Within HSE06, tetragonal Ce3W2N6 (cerium tungsten nitride) [I4/mmm] is found to have a maximum absolute local magnetic moment on Ce (atomic-sphere integration) of 0.92 μ_B.
C8H12Cl4FeN6 [P-1] was studied in r2SCAN+rVV10, where its mean atoms-in-molecules (AIM) charge on Fe equals 1.48 e, its mean atoms-in-molecules (AIM) charge on C equals 0.68 e, its mean atoms-in-molecules (AIM) charge on N equals -1.32 e, its mean atoms-in-molecules (AIM) charge on H equals 0.33 e and its mean atoms-in-molecules (AIM) charge on Cl equals -0.73 e.
a film of MnPd(001) on RuS2(100) was studied in r2SCAN+rVV10, where its minimum interfacial distance equals 2.33 angstrom and its potential step due to the interface dipole equals -0.03 eV.
Within r²SCAN, Ru2TiSn [P4/mmm] is found to have a N(E_F) of 0.022 per eV per atom.
tetragonal ordered Hf0.5Zr4.5Zn [P4/mmm] was studied in r²SCAN, where its DOS(E_F) (with SOC) equals 0.97 per eV per atom and its E_coh (SOC) equals 5.00 eV/atom.
monoclinic NbVGe4 (niobium vanadium germanide) [C2/m] was studied in r²SCAN, where its Ge 4p PDOS per atom integrated over occupied states equals 2.7 and its centre of gravity of the occupied Ge 4p states with respect to the Fermi energy equals -3.58 eV.
Holes in orthorhombic SnSrSeS [Pmm2] was studied in r2SCAN+SOC (remark: The undoped crystal's own electrons and holes change the coefficient by 10 μV/K or more up to 10¹⁸ per cm³ at 600 K and up to 10¹⁹ at 900 K, and the second set's often at heavier doping and lower temperature too. Those values hang on the gap, and on giving electrons and holes the same relaxation time. r2SCAN usually makes a gap too narrow. HSE06 gives these bands a gap of 0.47 eV), where its thermopower S with 1e+18 carriers/cm³ at 900 K equals 139 uV/K, its thermopower S with 1e+19 carriers/cm³ at 900 K equals 285 uV/K and its thermopower S with 1e+20 carriers/cm³ at 900 K equals 174 uV/K.
Within r²SCAN, orthorhombic TiOF2 [C2221] is found to have a mean atoms-in-molecules (AIM) charge on Ti of 2.44 e, a mean atoms-in-molecules (AIM) charge on O of -1.01 e and a mean atoms-in-molecules (AIM) charge on F of -0.71 e.